With r2SCAN+rVV10, we obtain for IO2 (space group P21/c) an electron mass within layers of 1.1 m_e, an electron density of states mass of 1.8 m_e, an effective density of conduction states at 300 K of 6.1e+19 per cm³, a distance to the next conduction band of 0.00 eV, a hole mass of 1.1 m_e and a hole mass within layers of 0.97 m_e.

With HSE06+D3, we obtain for AsS2 (space group #12) (-1% uniaxial strain parallel to [010]) a theoretical smallest direct gap of 2.190 eV, a hole mass (harmonic mean over directions) of 0.391 m_e, an energy relative to the unstrained cell of 0.643 meV/atom and a uniaxial stress, positive in tension of -0.851 GPa.

With r2SCAN + spin-orbit coupling, we obtain for holes in fergusonite SmNbO4 a Seebeck coefficient at 600 K (doping 1e+18 per cm³) of 752 μV/K, a Seebeck coefficient at 600 K (doping 1e+19 per cm³) of 554 μV/K, a Seebeck coefficient at 600 K (doping 1e+20 per cm³) of 358 μV/K and a Seebeck coefficient at 600 K (doping 1e+21 per cm³) of 178 μV/K.

With r2SCAN+rVV10, we obtain for Bi3Te2Se (space group #164) a states at the Fermi level of 0.028 per eV per atom.

Calculations on Ti3V2Ge3 (space group #193) with r²SCAN yield a largest atomic moment of 1.10 μB, a magnetisation of 0.00 T, a size of the spin polarisation at Fermi level of 0.00 % and a lead of parallel spins over the best other order of -51 meV per magnetic atom.

With r2SCAN+rVV10 shifted to the HSE06 gap, we obtain for Fr4AuCl3 (space group #65) a refractive index at long wavelengths of 1.78, an electronic permittivity of 3.16, a refractive index at 589 nm of 1.84, a birefringence at long wavelengths of 0.002, a birefringence at 589 nm of 0.005 and a Abbe number of 18.

Calculations on post-perovskite CaPtO3 with B3LYP yield a theoretical band gap of 3.36 eV.

Calculations on SrPdPtGa2 (space group #129) with r²SCAN yield a resistivity times mean free path along worst axis of 33.8 ×10⁻¹⁶ Ω m².

Calculations on C8H10CoN4O6S2 (space group #2) with r2SCAN+rVV10 yield a rms displacement at 298 K (Co, a) of 0.135 Å, a rms displacement at 298 K (Co, b) of 0.129 Å, a rms displacement at 298 K (Co, c) of 0.093 Å, a rms displacement at 298 K (C, a) of 0.118 Å, a rms displacement at 298 K (C, b) of 0.112 Å and a rms displacement at 298 K (C, c) of 0.094 Å.

With r2SCAN+U shifted to the HSE06 gap, we obtain for LiV4OF11 (space group #1) a refractive index at long wavelengths of 1.77, an electronic permittivity of 3.13, a refractive index at 589 nm of 2.03, a birefringence at long wavelengths of 0.377, a birefringence at 589 nm of 0.633 and an onset of direct absorption at 1 per μm of 2.21 eV.

With r²SCAN, we obtain for ZnS (space group P3m1) an elastic constant (C11) of 130 GPa, an elastic constant (C12) of 60.0 GPa, an elastic constant (C13) of 45.1 GPa, an elastic constant (C33) of 147 GPa, an elastic constant (C44) of 30.7 GPa and an elastic constant (C14) of 0.0 GPa.

Calculations on Y2ScMg3 (space group #123) with r²SCAN yield a bulk modulus of 47 GPa.

Calculations on Ra4US6 (space group R-3c) with r2SCAN+rVV10 yield a formation energy of -2.21 eV/atom.

Calculations on CuAg3In4Te8 (space group #8) with SevenNet-0 (machine-learned potential) yield a transverse speed of sound in a polycrystal of 1.139 km/s and an elastic Debye temperature of 118.1 K.

Calculations on CdAlSbSe (space group #160) with r2SCAN+rVV10 yield a highest phonon frequency of 365 cm-1, a highest longitudinal phonon frequency at gamma of 365 cm-1, a mean phonon frequency of 164 cm-1, a Debye temperature of the mean phonon frequency of 314 K, a widest phonon gap of 118 cm-1 and a zero point energy of 30.5 meV/atom.

Calculations on BaGa2O4 (space group #5) with SevenNet-0 (machine-learned potential) yield a bulk modulus of 66 GPa.